First-principles data

When Hf2Zr2S7Se [P3m1] is calculated with LDA (remark: doubtful: it includes the strain energy of another functional's geometry), the E_form is -1.64 eV atom⁻¹.
When thallium platinum selenide (TlPt2Se3) [P-3m1, No. 164] (temperature: 900, bands: hse06, carriers: holes, doping: 19) is calculated with r2SCAN's bands fitted to HSE06's (with spin-orbit coupling), the band gap used in the calculation (HSE06 with spin-orbit coupling) is 0.50 eV.
We ran r2SCAN+U on cobalt gallium titanium oxide (CoGa2TiO6) [R3, No. 146] and found that its energy separation to the next valence band of the same spin is 0.00 eV.
We ran HISS on a 2D sheet of Si2Te3 and found that its density of states N(E) averaged over approximately E_F ± 0.4 eV is 0.303 states/eV per atom.
When defect stannite CdIn2Te4 is calculated with r2SCAN+rVV10, the principal EFG component V_zz at the Te site is -25.9 ×10²¹ V/m² and the asymmetry parameter η of the Te EFG tensor is 0.50.
We ran r²SCAN on TiMo intermetallic [Pm-3m, No. 221] and found that its density ρ is 7.62 g/cm³, its cohesive energy E_c is 5.16 eV atom⁻¹ and its total density of states (TDOS) at E_F is 1.814 per eV per atom.
When CuAgAl intermetallic [C2/m, No. 12] is calculated with r²SCAN, the reflectance at 450 nm is 62 %, the reflectance at 550 nm is 63 %, the reflectance at 633 nm is 61 % and the reflectance at 650 nm is 60 %.
When rubidium potassium iodide (RbK5I6) [C2/m, No. 12] is calculated with r2SCAN+rVV10 shifted to the HSE06 gap, the refractive index n (λ → ∞) is 1.72, the ion-clamped dielectric constant is 2.96, the real part of the complex refractive index at 589 nm is 1.76, the optical anisotropy Δn in the long-wavelength limit is 0.000, the birefringence at 589 nm is 0.000 and the ν_d is 27.
We ran r²SCAN on a random mixed crystal of Sc5Si1.5Ga1.5 [P63/mcm, No. 193] and found that its E_form is -0.70 eV atom⁻¹.
We ran r²SCAN on SrNiZn3 [Cmcm] and found that its hyperbolic window width is 0.00 eV and its average interband dielectric loss factor ε″ over the 800–2500 nm band is 39.
We ran r2SCAN+rVV10 on As3Se4 [C2/m] and found that its density of states at the Fermi level is 0.23 per eV per atom.
We ran r2SCAN+rVV10 on C27H33N3O5 [P1, No. 1] and found that its electron effective mass m_n* (density of states) is 5.6 m_e, its effective conduction band density of states (300 K) is 3.3e+20 per cm³, its energy of the next conduction band above the lowest one is 0.34 eV, its effective mass (holes) is 41 m_e, its m*_DOS,h is 16 m_e and its effective valence band density of states (300 K) is 1.6e+21 per cm³.